DFT results

Q: What does Boltzmann equation in r2SCAN+rVV10 give for InAsTe3 (space group P21/m, no. 11) (remark: without scattering by electrons)?
A: The maximum-to-minimum directional phonon thermal conductivity ratio at 300 K from vdW-corrected r²SCAN is 3.37, the smallest principal value of the lattice thermal conductivity tensor at 300 K from r²SCAN with van der Waals interactions is 0.48 W m⁻¹ K⁻¹ and the directionally averaged lattice thermal conductivity κL at 300 K from the r2SCAN phonon BTE is 1.11 W m⁻¹ K⁻¹.